At the r²SCAN+rVV10 level, ZnHgSiSe4 (#82) shows a cell volume V of 341.6 Å³ and a number of formula units Z of 2. At the hybrid DFT (HSE06) level, Sn2Ag (#58) shows a cell volume V (6 atoms) of 153.7 Å³.